La₂RhSe (space group R3̄m)
functional: r2SCAN+rVV10
nearest neighbours (La–Rh): 2.91 Å
nearest neighbours (La–Se): 3.13 Å

ZrO₂ (space group Pnma)
functional: r2SCAN
nearest neighbours (Zr–O): 2.06 Å